r²SCAN+rVV10 with HSE06 band edges predicts that a vertical MoSe₂/WSTe heterostructure of monolayers (remark: this method failed a lab check: barrier for holes) has a hole barrier from the lower sheet into the upper of 0.922 eV.
r²SCAN+rVV10 with HSE06 band edges predicts that a vertical ZrNBr/BiClTe heterostructure of monolayers (remark: this method failed a lab check: barrier for holes) has a hole barrier from the lower sheet into the upper of 1.063 eV.
r²SCAN+rVV10 with HSE06 band edges gives In2Se3-tet on GeSe (remark: this method failed a lab check: barrier for holes) a hole barrier from the lower sheet into the upper of 0.512 eV.
r²SCAN+rVV10 with HSE06 band edges gives a vertical MgCl₂/SnS₂ heterostructure of monolayers (remark: this method failed a lab check: barrier for holes) a hole barrier from the lower sheet into the upper of 1.82 eV.
r²SCAN+rVV10 with HSE06 band edges predicts that a vertical ZrS₂/PtSe₂ heterostructure of monolayers (remark: this method failed a lab check: barrier for holes) has a hole barrier from the lower sheet into the upper of 1.060 eV.
r²SCAN+rVV10 with HSE06 band edges predicts that a vertical InOBr/GaGeTe heterostructure of monolayers (remark: this method failed a lab check: barrier for holes) has a hole barrier from the lower sheet into the upper of 2.58 eV.
r²SCAN+rVV10 with HSE06 band edges gives a vertical PtSTe/phosphorene heterostructure of monolayers (remark: this method failed a lab check: barrier for holes) a hole barrier from the lower sheet into the upper of -0.312 eV.
r²SCAN+rVV10 with HSE06 band edges gives a vertical HfSeS/MoSe₂ heterostructure of monolayers (remark: this method failed a lab check: barrier for holes) a hole barrier from the lower sheet into the upper of 0.502 eV.